Simulation summary

LaBaNaSiO₅ [Ima2, No. 46] by DFT-r2SCAN -> shear modulus μ 44 GPa, elastic modulus (E) 112 GPa
Co₃TaSc₂ [Cmmm, No. 65] by G0W0 from r2SCAN -> excited-electron lifetime at 2 eV from one-shot GW 8.5 fs, single-shot GW inelastic MFP of excited electrons at 2 eV 1.9 nm, single-shot GW inelastic MFP of excited electrons at 5 eV 0.6 nm, τh at 2 eV (G₀W₀) 9.9 fs, hot-hole inelastic mean free path λh at 2 eV from one-shot GW 1.4 nm
Rh2TaGe [Cmcm] by DFT-r2SCAN -> reflectivity at 450 nm 53 %, reflectivity at 550 nm 51 %, reflectivity at 633 nm 49 %, reflectivity at 650 nm 49 %
FeGeIrO₆ [P3̄1c, No. 163] by r2SCAN+U -> μ0M 0.38 T, electron spin polarisation at εF 100 %
Cr3NiN [P-4m2], on the lattice of Cr3PtN by HSE12 -> maximum local spin moment 2.875 μ_B
AlAg₂BS₄(1 1 0) surface [I4̄, No. 82], top layer S, then AgAl, from the bulk band edges by DFT-HSE06 -> E_vac − E_CBM 3.28 eV
Pd₃Y₂Ca [P4/mmm, No. 123] by DFT-r2SCAN -> 4d orbital population per Y atom (occupied states) 2.0, Y 4d-band center vs. EF (occupied states) -2.51 eV, 4d orbital population per Pd atom (occupied states) 9.4, Pd 4d-band center vs. EF (occupied states) -3.28 eV
Pd₃Ta₂S₈ [Pbam, No. 55], at 600 K by DFT-r2SCAN -> κph 6.9 W/m·K, kL (no isotope scattering) 7.0 W/m·K, lattice thermal conductivity at a grain size of 100 nm 4.5 W/m·K, phonon thermal diffusivity 3.6 mm²/s, ρc_v 1.92 MJ/(m³ K), heat-capacity-weighted anharmonic linewidth-to-frequency ratio in percent 1.5